With r²SCAN, we obtain for orthorhombic ZrNiAs in Pnma, orthorhombic a convex hull distance ΔE_hull of 2 meV/atom, an E_coh of 5.36 eV per atom, a DOS(EF) of 0.45 per eV per atom, a Sommerfeld parameter γ from the bare DOS at EF of 3.15 mJ/(mol K²) and a density of 8.13 g cm⁻³. Calculations on cubic Fe2MnSi in Fm-3m, cubic with r²SCAN yield a convex hull distance ΔE_hull of 84 meV/atom, an E_coh of 4.49 eV per atom, a DOS(EF) of 0.58 per eV per atom, a Sommerfeld parameter γ from the bare DOS at EF of 5.48 mJ/(mol K²) and a density of 7.49 g cm⁻³. Calculations on orthorhombic Ce2Ru2Al in Cmce, orthorhombic with r²SCAN yield a convex hull distance ΔE_hull of 67 meV/atom, an E_coh of 5.35 eV per atom, a DOS(EF) of 1.17 per eV per atom, a Sommerfeld parameter γ from the bare DOS at EF of 13.75 mJ/(mol K²) and a density of 8.26 g cm⁻³. With r²SCAN, we obtain for hexagonal MgFe3B2 in P6422, hexagonal a convex hull distance ΔE_hull of 63 meV/atom, an E_coh of 4.83 eV per atom, a DOS(EF) of 0.39 per eV per atom, a Sommerfeld parameter γ from the bare DOS at EF of 5.46 mJ/(mol K²) and a density of 5.68 g cm⁻³. With r²SCAN, we obtain for Ce2Al3Ge4 in Cmce a convex hull distance ΔE_hull of 24 meV/atom, an E_coh of 4.32 eV per atom, a DOS(EF) of 0.38 per eV per atom, a Sommerfeld parameter γ from the bare DOS at EF of 8.10 mJ/(mol K²) and a density of 5.95 g cm⁻³. With r²SCAN, we obtain for tetragonal Ba2SrOsO6 in I4/m, tetragonal a convex hull distance ΔE_hull of 0.0 meV/atom, an E_coh of 5.55 eV per atom, a DOS(EF) of 0.38 per eV per atom, a Sommerfeld parameter γ from the bare DOS at EF of 9.1 mJ/(mol K²), a density of 6.89 g cm⁻³ and a formation energy with SOC of -2.454 eV per atom. Calculations on Rb3NaIr2O9 in P63/mmc with r²SCAN yield a convex hull distance ΔE_hull of 0.0 meV/atom, an E_coh of 4.10 eV per atom, a DOS(EF) of 0.56 per eV per atom, a Sommerfeld parameter γ from the bare DOS at EF of 19.7 mJ/(mol K²), a density of 5.74 g cm⁻³ and a formation energy with SOC of -1.239 eV per atom. Calculations on CoPd5Cu6 in Immm with r²SCAN yield a convex hull distance ΔE_hull of 39 meV/atom, an E_coh of 4.12 eV per atom, a DOS(EF) of 0.28 per eV per atom, a Sommerfeld parameter γ from the bare DOS at EF of 8.0 mJ/(mol K²) and a density of 10.35 g cm⁻³. Calculations on monoclinic HgPtCl5 in C2/c, monoclinic with r2SCAN+rVV10 yield a convex hull distance ΔE_hull of 87 meV/atom, an E_coh of 2.58 eV per atom, a DOS(EF) of 0.07 per eV per atom, a Sommerfeld parameter γ from the bare DOS at EF of 1.19 mJ/(mol K²), a density of 5.59 g cm⁻³ and a formation energy with SOC of -0.662 eV per atom. With r²SCAN, we obtain for Mg3PdAl3Si2 in P-62m a convex hull distance ΔE_hull of 0.0 meV/atom, an E_coh of 3.59 eV per atom, a DOS(EF) of 0.18 per eV per atom, a Sommerfeld parameter γ from the bare DOS at EF of 3.87 mJ/(mol K²) and a density of 3.41 g cm⁻³. With r²SCAN, we obtain for monoclinic Ca8Mg2Au in C2/m, monoclinic a convex hull distance ΔE_hull of 52 meV/atom, an E_coh of 2.30 eV per atom, a DOS(EF) of 1.08 per eV per atom, a Sommerfeld parameter γ from the bare DOS at EF of 28.0 mJ/(mol K²), a density of 2.45 g cm⁻³ and a formation energy with SOC of -0.173 eV per atom. With r²SCAN, we obtain for trigonal PbTc2O3F6 in P-3m1, trigonal a convex hull distance ΔE_hull of 4 meV/atom, an E_coh of 4.59 eV per atom, a DOS(EF) of 0.21 per eV per atom, a Sommerfeld parameter γ from the bare DOS at EF of 5.9 mJ/(mol K²), a density of 4.56 g cm⁻³ and a formation energy with SOC of -2.130 eV per atom.